Q: What does r²SCAN give for LiHgPu2O8 (Cmmm)?
A: The energy above the convex hull is 64 meV atom⁻¹, the cohesion energy is 4.70 eV per atom, the crystal density is 8.24 g/cm³ and the energy of formation including the spin-orbit interaction is -2.168 eV per atom.

Task: estimate the r²SCAN+rVV10 result for RbAg2SbCl6 (R3).
Answer: energy above the convex hull 48 meV atom⁻¹, cohesion energy 2.93 eV per atom, crystal density 3.83 g/cm³ and energy of formation including the spin-orbit interaction -1.138 eV per atom

Q: What does r²SCAN give for Rb4PdSi2O7 (P-1, no. 2)?
A: The energy above the convex hull is 0.0 meV atom⁻¹, the cohesion energy is 4.83 eV per atom and the crystal density is 3.87 g/cm³.

Task: estimate the r²SCAN+rVV10 result for Ba10N5AtBr4 (R-3m, no. 166).
Answer: energy above the convex hull 7 meV atom⁻¹, crystal density 5.56 g/cm³ and energy of formation including the spin-orbit interaction -1.422 eV per atom